Task: estimate the r²SCAN result for VHoO₄ (space group I4₁/amd, tetragonal).
Answer: volume of the unit cell 314.6 Å³, number of atoms in the cell 24 and volume per atom 13.11 Å³

Q: What does PBE give for cubic SrTiO3 (space group Pm-3m)?
A: The cell volume is 61.35 Å³ and the number of atoms in the cell is 5.

Q: What does r²SCAN give for cuprite (Cu₂O)?
A: The volume of the unit cell is 77.19 Å³ and the number of formula units Z is 2.

Q: What does PET-OMAD-S (machine-learned potential) give for Hg3AsCl3 (space group Pm)?
A: The cell volume is 209.6 Å³, the number of formula units Z is 1 and the volume per atom is 29.94 Å³.

Task: estimate the r²SCAN+rVV10 result for Sn₂SrSb₂ (space group R3̄m, rhombohedral).
Answer: volume of the unit cell (hexagonal axes) 482.0 Å³ and number of atoms in the cell 15

Task: estimate the PBE result for PdCo (space group P3̄m1, trigonal).
Answer: cell volume 79.88 Å³ and number of formula units Z 3

Q: What does r²SCAN give for SnAg₃ (space group I4/mmm, tetragonal)?
A: The cell volume V is 151.2 Å³ and the number of atoms in the cell is 8.

Q: What does B3PW91 give for SnCaSe₂ (space group P4/mmm, tetragonal)?
A: The cell volume V is 108.1 Å³, the number of atoms in the cell is 4 and the volume per atom is 27.02 Å³.

Q: What does r²SCAN give for ZrOSe (space group P4/nmm, tetragonal)?
A: The volume of the unit cell is 90.16 Å³ and the number of atoms in the cell is 6.

Q: What does PBE give for Sn₃Si (space group P4̄m2, tetragonal)?
A: The unit cell volume (4 atoms) is 128.5 Å³.

Task: estimate the LDA result for ScGa₂AsS₃ (space group Cm, monoclinic).
Answer: cell volume V (Z = 2) 322.9 Å³

Task: estimate the PET-OMat-S (machine-learned potential) result for In2GaAlAs4 (space group Fmm2).
Answer: conventional cell volume (64 atoms) 1694 Å³

Task: estimate the r²SCAN+rVV10 result for NaBP2O7 (space group P21/c).
Answer: unit cell volume 524.9 Å³ and number of atoms in the cell 44

Q: What does LDA give for Al₃Ga₂ (space group Immm, orthorhombic)?
A: The volume of the conventional unit cell is 163.1 Å³, the number of atoms in the cell is 10 and the volume per atom is 16.31 Å³.

Task: estimate the r²SCAN result for TaThGaSrN₃ (space group Cmcm, orthorhombic).
Answer: conventional cell volume 476.0 Å³ and number of formula units Z 4

Q: What does r²SCAN give for ThB₁₂ (space group Fm3̄m, cubic)?
A: The volume of the unit cell is 438.7 Å³ and the number of atoms in the cell is 52.